DFT results

We ran DD-RSH-CAM on a missing C atom in C7H7NO6Sr (space group P-1) (2i position, fractional coordinates 0.18, 0.68, 0.91) and found that its transition level above valence band (+1/0) is 2.63 eV and its transition level below conduction band (+1/0) is 4.10 eV.